Crystal & Space group & Method & Remark & Result & experimental value \\
\hline
Y$_7$CoI$_{12}$ & R$\bar{3}$, rhombohedral & r2SCAN+U+rVV10 & - & mass per unit volume 5.04 g cm⁻³; ΔE vs. competing phases -3 meV per atom & - \\
MnPaF$_7$ & Imma, orthorhombic & r2SCAN+U & - & mass per unit volume 3.91 g cm⁻³; ΔE vs. competing phases 20 meV per atom & - \\
CoRuO$_3$ & R3c, rhombohedral & PBE & not the ground state & mass per unit volume 6.739 g cm⁻³; average distance from each atom to its closest neighbor 1.944 angstrom; lattice constant a 5.075 angstrom; c lattice constant 13.79 angstrom; mean nearest-neighbour (NN) distance of cobalt for a coordination number of 6 2.079 angstrom & - \\
Ba$_2$Fe$_3$O$_6$Te & I4/mmm, tetragonal & r²SCAN & - & mass per unit volume 4.36 g cm⁻³; ΔE vs. competing phases -24 meV per atom; cohesive energy 5.20 eV/atom & - \\
L12 NbRu$_3$ & - & r²SCAN & - & mass per unit volume 11.33 g cm⁻³; cohesive energy 6.48 eV/atom; DOS(E$_F$) 1.03 per eV per atom & - \\
NeTl2Ca3O4 & P-3m1 & r2SCAN+rVV10 & - & mass per unit volume 5.80 g cm⁻³; cohesive energy 4.45 eV/atom & - \\
Ca$_3$TlAs & Cmcm, orthorhombic & r²SCAN & - & mass per unit volume 4.67 g cm⁻³; cohesive energy 3.06 eV/atom; DOS(E$_F$) 0.216 per eV per atom & - \\
Sr(BrO$_3$)$_2$·H$_2$O & C2/c, monoclinic & r²SCAN & - & mass per unit volume 3.80 g cm⁻³; ΔE vs. competing phases 89 meV per atom; cohesive energy 3.23 eV/atom & density = 3.773 g/cm³ \\
lithium zinc germanate & Pc, monoclinic & r²SCAN & - & mass per unit volume 4.16 g cm⁻³; ΔE vs. competing phases -35 meV per atom; cohesive energy 4.53 eV/atom & - \\
AgCoF$_4$ & Cmmm, orthorhombic & r2SCAN+U & - & mass per unit volume 4.86 g cm⁻³; ΔE vs. competing phases 27 meV per atom & - \\
HgBi & R$\bar{3}$m, rhombohedral & r2SCAN+rVV10 & - & mass per unit volume 12.55 g cm⁻³; ΔE vs. competing phases 186 meV per atom; cohesive energy 1.46 eV/atom; DOS(E$_F$) 0.54 per eV per atom & - \\
NaIr$_2$P$_2$ & I4/mmm, tetragonal & r²SCAN & - & mass per unit volume 8.53 g cm⁻³; cohesive energy 5.05 eV/atom; DOS(E$_F$) 0.22 per eV per atom & - \\
SrCd$_2$In$_2$ & I4/mmm, tetragonal & PBEsol & - & mass per unit volume 6.78 g cm⁻³; DOS(E$_F$) 0.41 per eV per atom & - \\
Cs$_2$MnGeCl$_6$ & Fm$\bar{3}$m, cubic & r²SCAN & - & mass per unit volume 3.58 g cm⁻³; ΔE vs. competing phases 31 meV per atom; cohesive energy 3.35 eV/atom & - \\
NaNi2BeAs & P4/nmm & r2SCAN+rVV10 & - & mass per unit volume 5.49 g cm⁻³; ΔE vs. competing phases 49 meV per atom; cohesive energy 3.97 eV/atom; DOS(E$_F$) 0.43 per eV per atom & - \\
MgCd(SeO3)2 & P21/c & r²SCAN & - & mass per unit volume 5.21 g cm⁻³; ΔE vs. competing phases 21 meV per atom; cohesive energy 3.93 eV/atom & - \\